Computed values

r2SCAN predicts that Ag6Au3Sn (P2_1/m, no. 11) has a mean Bader charge (Ag) of 0.09 e, a mean Bader charge (Au) of -0.26 e and a mean Bader charge (Sn) of 0.24 e.
r2SCAN predicts that CrNi5Zn4 (P4/mmm, no. 123) has a magnetic moment of 0.00 μB per atom.
HSE06 with spin–orbit coupling gives a Ge/MgS0.9375Te0.0625 heterostructure, strained to Ge (110) (remark: this method failed a lab check: barrier for electrons) an electron barrier from the first layer into the second of 0.462 eV.
r2SCAN+rVV10 shifted to the HSE06 gap gives CsRbAgBi (P21/m) a refractive index at long wavelengths of 2.75, an electronic permittivity of 7.55, a refractive index at 589 nm of 3.93, a birefringence at long wavelengths of 0.442, a birefringence at 589 nm of 1.114 and an onset of direct absorption at 1 per μm of 1.72 eV.
r2SCAN+rVV10 predicts that Rb2NaIn3Br6 (C2/m) has an electron mass (at 4° from a) of 0.39 m_e, an electron mass (along b) of 0.42 m_e and an electron mass (at 4° from the normal to the ab plane) of 0.68 m_e.
r2SCAN gives Ba2Pt4Ge3As (P-4m2, no. 115) a quadrupole coupling size (As) of 77.1 MHz and a highest NQR line (As) of 38.6 MHz.
r2SCAN gives Ni2Cu7Zn3 (I4/mmm) a formation energy of -0.08 eV per atom.
r2SCAN+rVV10 gives Cs2HgSn3Br8 (R3m, no. 160) an energy above hull of 137 meV/atom, a cohesive energy of 2.78 eV/atom, a density of 4.15 g/cm³ and a formation energy with spin-orbit coupling of -1.007 eV/atom.